First-principles data

Within r²SCAN, CaAgCu2F8 (I-4) is found to have an electron effective mass in the ab plane of 2.6 m0.

C22H20B2F8N4 (P-1) was studied in r2SCAN+rVV10, where its effective mass m_n* for electrons 20° away from [1−11] equals 0.98 m0, its effective mass m_n* for electrons 28° away from [10−1] equals 3.5 m0 and its effective mass m_n* for electrons 19° away from [111] equals 19 m0.